First-principles data

Formula & Symmetry & Functional & Remark & Result & observed \\
\hline
CsGa3 & I-4m2 & r2SCAN & - & phonon cutoff frequency 250 1/cm; ωLO,max at Γ 250 1/cm; arithmetic mean of the phonon frequencies 118 1/cm; Debye temperature from the mean phonon frequency 226 K; width of the widest forbidden frequency range between phonon bands 16 1/cm; zero-point vibrational energy (ZPVE) 21.9 meV per atom & - \\
CaMn2P2 & I4/mmm & r2SCAN & has imaginary modes; may be too low, without LO-TO splitting & phonon cutoff frequency 350 1/cm & - \\
Ba3SrPt2O9 & P-3m1 & r2SCAN & has imaginary modes; may be too low, without LO-TO splitting & phonon cutoff frequency 758 1/cm & - \\
YPSe2S2 & P-1 & r2SCAN+rVV10 & - & phonon cutoff frequency 605 1/cm; ωLO,max at Γ 605 1/cm; arithmetic mean of the phonon frequencies 218 1/cm; Debye temperature from the mean phonon frequency 418 K; width of the widest forbidden frequency range between phonon bands 75 1/cm; zero-point vibrational energy (ZPVE) 40.5 meV per atom & - \\
RbPd2O3 & R-3m & r2SCAN & - & phonon cutoff frequency 595 1/cm; ωLO,max at Γ 595 1/cm; arithmetic mean of the phonon frequencies 315 1/cm; Debye temperature from the mean phonon frequency 604 K; width of the widest forbidden frequency range between phonon bands 46 1/cm; zero-point vibrational energy (ZPVE) 58.6 meV per atom & - \\
AlB2-type HfB2 & - & r2SCAN & - & phonon cutoff frequency 826 1/cm; arithmetic mean of the phonon frequencies 480 1/cm; Debye temperature from the mean phonon frequency 920 K; width of the widest forbidden frequency range between phonon bands 210 1/cm; zero-point vibrational energy (ZPVE) 89.2 meV per atom; cV(298 K) 0.239 J/g·K & Debye temperature 499 K (calorimetric, low temperature, acoustic modes only convention, low-temperature heat capacity) \\
ordered Sr0.8Ca0.2O & I4/m & r2SCAN & - & phonon cutoff frequency 493 1/cm; ωLO,max at Γ 493 1/cm; arithmetic mean of the phonon frequencies 233 1/cm; Debye temperature from the mean phonon frequency 447 K; width of the widest forbidden frequency range between phonon bands 0 1/cm; zero-point vibrational energy (ZPVE) 43.4 meV per atom & - \\
Ca2Cu2ZrS5 & C2/m & r2SCAN & may be too low, without LO-TO splitting & phonon cutoff frequency 342 1/cm & - \\
Cd2Mn3O8 & C2/m & r2SCAN+U & - & phonon cutoff frequency 716 1/cm; ωLO,max at Γ 696 1/cm; arithmetic mean of the phonon frequencies 387 1/cm; Debye temperature from the mean phonon frequency 743 K; width of the widest forbidden frequency range between phonon bands 0 1/cm; zero-point vibrational energy (ZPVE) 72.1 meV per atom & - \\
Ag3PSe4 & Pmn2_1 & r2SCAN & - & phonon cutoff frequency 421 1/cm; ωLO,max at Γ 421 1/cm; arithmetic mean of the phonon frequencies 140 1/cm; Debye temperature from the mean phonon frequency 268 K; width of the widest forbidden frequency range between phonon bands 155 1/cm; zero-point vibrational energy (ZPVE) 26.0 meV per atom & - \\
rock-salt BaSe & - & r2SCAN+rVV10 & - & phonon cutoff frequency 175 1/cm; ωLO,max at Γ 175 1/cm; arithmetic mean of the phonon frequencies 98 1/cm; Debye temperature from the mean phonon frequency 189 K; width of the widest forbidden frequency range between phonon bands 0 1/cm; zero-point vibrational energy (ZPVE) 18.3 meV per atom & zone-centre LO phonon 156 cm⁻¹ \\
rutile NbO2 & - & r2SCAN & has imaginary modes; may be too low, without LO-TO splitting & phonon cutoff frequency 653 1/cm & - \\
La2MnZrS6 & P2_1/c & r2SCAN & - & phonon cutoff frequency 356 1/cm; arithmetic mean of the phonon frequencies 182 1/cm; Debye temperature from the mean phonon frequency 349 K; width of the widest forbidden frequency range between phonon bands 15 1/cm; zero-point vibrational energy (ZPVE) 33.9 meV per atom; cV(298 K) 0.375 J/g·K & - \\
BaSbSe2F & P-1 & r2SCAN+rVV10 & - & phonon cutoff frequency 331 1/cm; ωLO,max at Γ 331 1/cm; arithmetic mean of the phonon frequencies 137 1/cm; Debye temperature from the mean phonon frequency 262 K; width of the widest forbidden frequency range between phonon bands 16 1/cm; zero-point vibrational energy (ZPVE) 25.4 meV per atom & - \\
Nb4Co2N & Fd-3m & r2SCAN & - & phonon cutoff frequency 563 1/cm; arithmetic mean of the phonon frequencies 232 1/cm; Debye temperature from the mean phonon frequency 445 K; width of the widest forbidden frequency range between phonon bands 229 1/cm; zero-point vibrational energy (ZPVE) 43.1 meV per atom; cV(298 K) 0.307 J/g·K & - \\
Mg2AlO2(BO3) & Pbam & r2SCAN & - & phonon cutoff frequency 1432 1/cm; ωLO,max at Γ 1432 1/cm; arithmetic mean of the phonon frequencies 519 1/cm; Debye temperature from the mean phonon frequency 996 K; width of the widest forbidden frequency range between phonon bands 238 1/cm; zero-point vibrational energy (ZPVE) 96.6 meV per atom & - \\
Heusler Co2VSi & - & r2SCAN & - & phonon cutoff frequency 389 1/cm; arithmetic mean of the phonon frequencies 245 1/cm; Debye temperature from the mean phonon frequency 470 K; width of the widest forbidden frequency range between phonon bands 15 1/cm; zero-point vibrational energy (ZPVE) 45.5 meV per atom; cV(298 K) 0.448 J/g·K & - \\
olivine Li2ZnCl4 & - & r2SCAN & - & phonon cutoff frequency 370 1/cm; ωLO,max at Γ 370 1/cm; arithmetic mean of the phonon frequencies 179 1/cm; Debye temperature from the mean phonon frequency 342 K; width of the widest forbidden frequency range between phonon bands 0 1/cm; zero-point vibrational energy (ZPVE) 33.2 meV per atom & - \\
NiSi(BO3)2 & R-3 & r2SCAN+U & - & phonon cutoff frequency 1432 1/cm; ωLO,max at Γ 1432 1/cm; arithmetic mean of the phonon frequencies 609 1/cm; Debye temperature from the mean phonon frequency 1169 K; width of the widest forbidden frequency range between phonon bands 253 1/cm; zero-point vibrational energy (ZPVE) 113.3 meV per atom & - \\
Ba2LuFeO6 & Fm-3m & r2SCAN+U & - & phonon cutoff frequency 666 1/cm; arithmetic mean of the phonon frequencies 293 1/cm; Debye temperature from the mean phonon frequency 561 K; width of the widest forbidden frequency range between phonon bands 75 1/cm; zero-point vibrational energy (ZPVE) 54.4 meV per atom; cV(298 K) 0.343 J/g·K & - \\
BaPr2MnS5 & I4/mcm & r2SCAN & - & phonon cutoff frequency 403 1/cm; ωLO,max at Γ 402 1/cm; arithmetic mean of the phonon frequencies 167 1/cm; Debye temperature from the mean phonon frequency 321 K; width of the widest forbidden frequency range between phonon bands 77 1/cm; zero-point vibrational energy (ZPVE) 31.1 meV per atom & - \\
Hg2Ge2As3P & C2 & r2SCAN+rVV10 & may be too low, without LO-TO splitting & phonon cutoff frequency 363 1/cm & - \\
Mg2HgSe3 & Cc & r2SCAN+rVV10 & - & phonon cutoff frequency 325 1/cm; ωLO,max at Γ 325 1/cm; arithmetic mean of the phonon frequencies 162 1/cm; Debye temperature from the mean phonon frequency 312 K; width of the widest forbidden frequency range between phonon bands 95 1/cm; zero-point vibrational energy (ZPVE) 30.2 meV per atom & - \\
double perovskite Ba2ScSbO6 & - & r2SCAN & - & phonon cutoff frequency 748 1/cm; arithmetic mean of the phonon frequencies 312 1/cm; Debye temperature from the mean phonon frequency 598 K; width of the widest forbidden frequency range between phonon bands 101 1/cm; zero-point vibrational energy (ZPVE) 58.0 meV per atom; cV(298 K) 0.375 J/g·K & - \\